| Compound | Space group | Case | Functional | Longest distance from Zr to its first shell of neighbours [Å] | Mean transverse strain [%] |
|---|---|---|---|---|---|
| HfZrS2Se2 | Pm | +2.4% uniaxial strain along [010] | PBE+D3(BJ) | 2.705 | -0.451 |